First-principles data

Formula & Symmetry & System & Method & Result \\
\hline
Ta2FePtSn2 & I-42d & - & r2SCAN shifted to the HSE06 gap & calculated absorption onset relative to the band gap 0.74 eV; lowest photon energy with direct absorption coefficient α_dir ≥ 10 μm⁻¹ 2.23 eV; direct optical absorption coefficient α at λ = 589 nm 0.46 per μm; ideal solar cell efficiency η (thickness L = 0.5 μm, direct absorption) 13.9 % \\
Y3IrO6 & R-3 & interstitial H, in the growth that favours it most & r2SCAN with HSE06 band edges & formation energy ΔEf with the Fermi level at the center of the bandgap 2.09 eV \\
CuZn2IrO6 & P21/c & - & DFT-HSE06 & magnitude of the largest Ir magnetic moment within atomic spheres 0.82 μB; magnitude of the largest O magnetic moment within atomic spheres 0.24 μB \\
Ag2In4BiSbS4 & C222 & - & PET-MAD-S 1.6+D3(BJ) (machine-learned potential) & atomic volume 28 Å³ per atom \\